DFT results

With DFT (r2SCAN), we obtain for Co3NiPt4 [I4/mmm, #139] a formation energy of -0.1 eV atom⁻¹.